## NiPtSb2Sc2 in No. 6, Mössbauer signal from 121Sb nuclei
r2SCAN results
site-averaged isomer shift δIS (rel. to InSb): 2.27 mm/s